First-principles data

crystal; space group; case; theory; remark; result
hafnium zirconate; No. 7; Ta substitutional on Hf adjacent to an Al substitutional on Hf (TaHf–AlHf), an ordered alloy; hybrid DFT (HSE06); "some electrons of Al_Hf–Ta_Hf(-4) may be the host's own; Al_Hf–Ta_Hf(-4) may not be converged"; "transition level (4−/2−) above Ev 5.24 eV; transition level (4−/2−) below Ec 0.35 eV"
cubic diindium trioxide; -; Mg substitutional on In adjacent to a C substitutional on O (MgIn–CO); DFT (r2SCAN); "C_O–Mg_In(+5) may not be converged; C_O–Mg_In(+3) has rearranged away from the named sites"; transition level (3+/5+) above Ev 1.03 eV
zinc monoxide; -; O vacancy adjacent to a Sn substitutional on Zn (VO–SnZn); DFT (r2SCAN); Sn_Zn–v_O(+4) may not be converged; transition level (2+/4+) above Ev -0.86 eV
GeSb4S7; P21/m; N on S's site, site 2e at 0.26 0.25 0.46; r²SCAN+rVV10 with HSE06 band edges; -; "transition level (−/+) above Ev 0.52 eV; transition level (−/+) below Ec 1.11 eV"
orthorhombic potassium metatitanate; No. 63; O vacancy (VO), site 8e at 0.37 0 0; DD-RSH-CAM; further charges may be stable; "double donor level (+/2+) above Ev 4.36 eV; double donor level (+/2+) below Ec 3.09 eV; donor level (0/+) above Ev 5.09 eV; donor level (0/+) below Ec 2.37 eV"
2H-tungsten(IV) selenide; -; Al substitutional on W (AlW); DD-RSH-CAM; further charges may be stable; "acceptor level (−/0) above Ev 0.57 eV; acceptor level (−/0) below Ec 0.95 eV"
trigonal Mg2SeS; No. 156; Gd substitutional on Mg (GdMg), site 1a at 0 0 0; r²SCAN with HSE06 band edges; "further charges may be stable; 4f levels left out"; "donor level (0/+) above Ev 3.27 eV; donor level (0/+) below Ec 0.59 eV"
monoclinic lithium orthoantimonate; No. 13; Ni substitutional on Li (NiLi), site 2e at 0 0.65 0.25; hybrid DFT (HSE06); -; "double donor level (+/2+) above Ev 0.78 eV; double donor level (+/2+) below Ec 4.37 eV; donor level (0/+) above Ev 4.96 eV; donor level (0/+) below Ec 0.18 eV"
rhombohedral Ba6SrZrB6O18; No. 148; Ni substitutional on Zr (NiZr); r²SCAN with HSE06 band edges; further charges may be stable; "transition level (4−/3−) above Ev 5.49 eV; transition level (4−/3−) below Ec 0.39 eV"
HgCdS2; Pna21; S on Cd's site; hybrid DFT (HSE06); further charges may be stable; "triple donor level (2+/3+) above Ev 0.09 eV; triple donor level (2+/3+) below Ec 1.23 eV; double donor level (+/2+) above Ev 0.28 eV; double donor level (+/2+) below Ec 1.05 eV; donor level (0/+) above Ev 0.67 eV; donor level (0/+) below Ec 0.66 eV"
diamond cubic Si; Fd-3m; Sn on Si's site next to interstitial Cl; hybrid DFT (HSE06); at or just beyond a band edge in HSE06; "acceptor level (−/0) above Ev 1.23 eV; acceptor level (−/0) below Ec -0.08 eV"
4H-carborundum; -; N at an interstitial site adjacent to a Ti substitutional on Si (N_i–Ti_Si); hybrid DFT (HSE06); Ti_Si–N_i can rearrange into a lower defect; "double donor level (+/2+) above Ev 0.38 eV; double donor level (+/2+) below Ec 2.76 eV; donor level (0/+) above Ev 0.59 eV; donor level (0/+) below Ec 2.55 eV; acceptor level (−/0) above Ev 1.42 eV; acceptor level (−/0) below Ec 1.72 eV"
two-layer pseudowollastonite (monocalcium silicate); -; O vacancy (VO), site 8f at 0.23 0.4 0.39; r²SCAN with HSE06 band edges; further charges may be stable; "donor level (0/+) above Ev 3.05 eV; donor level (0/+) below Ec 3.49 eV"
monoclinic Y3LuO6; No. 5; Y interstitial (Y_i); hybrid DFT (HSE06); further charges may be stable; "double acceptor level (2−/−) above Ev 5.15 eV; double acceptor level (2−/−) below Ec 0.44 eV"
MgTe2O5; Pbcn; N on O's site, site 4c at 0 0.44 0.25; hybrid DFT (HSE06); further charges may be stable; "acceptor level (−/0) above Ev 0.36 eV; acceptor level (−/0) below Ec 3.01 eV"
SrLaMgTaO6; Pc; Al on Mg's site; DD-RSH-CAM; further charges may be stable; "donor level (0/+) above Ev 6.07 eV; donor level (0/+) below Ec 1.12 eV"
orthorhombic Ta3NaO8; No. 72; O interstitial (O_i); r²SCAN with HSE06 band edges; -; "triple donor level (2+/3+) above Ev 0.53 eV; triple donor level (2+/3+) below Ec 3.70 eV; transition level (0/2+) above Ev 0.93 eV; transition level (0/2+) below Ec 3.30 eV; transition level (2−/0) above Ev 2.85 eV; transition level (2−/0) below Ec 1.38 eV"
orthorhombic perovskite scandium orthoaluminate; -; Sc interstitial (Sc_i); hybrid DFT (HSE06); further charges may be stable; "double donor level (+/2+) above Ev 4.79 eV; double donor level (+/2+) below Ec 1.78 eV"
Sc4In2O9; P-3c1; Sc vacancy, site 4d at 1/3 2/3 0.31; hybrid DFT (HSE06); further charges may be stable; "triple donor level (2+/3+) above Ev 0.79 eV; triple donor level (2+/3+) below Ec 4.63 eV; double donor level (+/2+) above Ev 1.41 eV; double donor level (+/2+) below Ec 4.02 eV"
polar orthorhombic hafnium(IV) oxide; No. 29; H at an interstitial site adjacent to a Zr substitutional on Hf (H_i–Zr_Hf); hybrid DFT (HSE06); -; "transition level (−/+) above Ev 4.03 eV; transition level (−/+) below Ec 2.05 eV"
pyrite-type SiN2; -; H at an interstitial site (H_i); r²SCAN with HSE06 band edges; -; "transition level (−/+) above Ev 2.59 eV; transition level (−/+) below Ec 4.14 eV"
chalcopyrite MgGeSb2; -; Sb vacancy (VSb); r²SCAN+rVV10 with HSE06 band edges; -; "double acceptor level (2−/−) above Ev 0.97 eV; double acceptor level (2−/−) below Ec 0.03 eV"
cubic RhBiSe; No. 198; I substitutional on Se (ISe); r²SCAN with HSE06 band edges; further charges may be stable; "donor level (0/+) above Ev 0.68 eV; donor level (0/+) below Ec 0.02 eV"
monoclinic Nb2ZrZnO8; No. 3; Li substitutional on Zn (LiZn); r²SCAN with HSE06 band edges; -; "acceptor level (−/0) above Ev 0.94 eV; acceptor level (−/0) below Ec 3.91 eV"